Calculated properties

[r2SCAN] rammelsbergite (NiAs2) (Pnnm): single-axis rms displacement u_rms (Ni, 0 K) = 0.038 Å, single-axis rms displacement u_rms (As, 0 K) = 0.038 Å
[HSE06] RbRhF₅ (#74): theoretical minimum direct band gap = 2.70 eV